Calculated properties

ScCuIn [P-62m]
functional: r2SCAN
magnetic moment: 0.00 μB per formula unit

ZrVAs2 [P63mc]
functional: TM
remark: not the ground state
total spin moment per formula unit: 1.78 μB

SrMg₂Ga₂N₄ [Cm]
functional: r2SCAN
total magnetic moment: 0.00 μB per formula unit

L21 YAg₂In
functional: PBE
magnetic moment: 0.00 μB/formula unit

Sc₃Zr₂Fe₂ [C2/m]
functional: r2SCAN
magnetic moment: 0.00 μB/formula unit

Ba8Sr23RuO32 [Pmmm]
functional: r2SCAN
net magnetic moment: 0.00 μB per formula unit

VMoS₂Se₂ [R3m]
functional: HSE06+D3(BJ)
remark: another spin order may be lower
total spin moment per formula unit: 1.00 μB

AlB2-type ZrB2 [P6/mmm]
functional: PBEsol
magnetic moment: 0.00 μB per formula unit

ZrMn₆GaSi₅ [P-6m2]
functional: PBEsol
remark: other calculations of this phase find no net moment
total spin moment: 9.05 μB per formula unit

Ag₂CoV₂Te₆ [C2/m]
functional: r2SCAN+rVV10
total magnetic moment per formula unit: 4.00 μB

TaNbCo [Fmmm]
functional: PBEsol
net magnetic moment per formula unit: 0.00 μB

CoScI4F [P-42c]
functional: r2SCAN+U
magnetic moment: 0.00 μB per formula unit

IrCo2Ag [Pmmm]
functional: PBEsol
remark: doubtful; another spin order may be lower
magnetic moment: 3.68 μB/formula unit

Zr₂Pd₂In [P4₂/mnm]
functional: PBE
total magnetic moment: 0.00 μB/formula unit

Ti₂PbBi [P-6m2]
functional: r2SCAN
net moment per formula unit: 0.00 μB

TlScS₂ [P6₃/mmc]
functional: HSE06
total magnetic moment: 0.00 μB/formula unit